[GGA-PBE] AlSc2YN4 [Pmmm]: cell volume (8 atoms) = 93.61 Å³
[r²SCAN] Mo2Ba3As4 [Cm]: volume of the conventional unit cell (Z = 12) = 3176 Å³, volume per atom = 29.41 Å³
[GGA-PBEsol] BiYNa2O4 [P2/m]: volume of the conventional unit cell (8 atoms) = 114.6 Å³, volume per atom = 14.32 Å³
[r²SCAN] YSbSi2As8Te6 [P-1]: unit cell volume = 1182 Å³, number of formula units Z = 2
[GGA-PBEsol] SnPbAg2S4 [C2/m]: volume of the unit cell (Z = 2) = 322.8 Å³
[r²SCAN] half-Heusler SnCoTa: volume of the conventional unit cell (Z = 4) = 207.4 Å³
[r²SCAN] AgGdS2 [P41212]: conventional cell volume (32 atoms) = 745.9 Å³, volume per atom = 23.31 Å³
[SevenNet-l3i5 (machine-learned potential)] TiSiC2 [P63mc]: unit cell volume = 96.02 Å³, number of formula units Z = 2
[MACE-MPA-0 (machine-learned potential)] LiAlTe2 [I-42d]: unit-cell volume = 488.0 Å³, number of formula units Z = 4, volume per atom = 30.50 Å³
[GGA-PBEsol] Be4Ra2As3P [Amm2]: volume of the conventional unit cell = 389.6 Å³, number of formula units Z = 2
[r²SCAN+U] NpNaRb2Br6 [P21/c]: unit cell volume (Z = 2) = 724.6 Å³, volume per atom = 36.23 Å³
[GGA-PBEsol] AlRhZrSr [F-43m]: unit cell volume = 305.5 Å³, number of atoms in the cell = 16
[LDA] Ta2MoPt [Fm-3m]: conventional cell volume (16 atoms) = 255.8 Å³
[r²SCAN] stannite-type HgCu2GeTe4: unit-cell volume = 458.7 Å³, number of formula units Z = 2
[PBE+D3(BJ)] 4H-SnS2 [P63mc]: volume of the unit cell (6 atoms) = 134.9 Å³
[PET-OMAD-S (machine-learned potential)] TaNbSi2 [Amm2]: unit cell volume = 125.4 Å³, number of formula units Z = 2, volume per atom = 15.67 Å³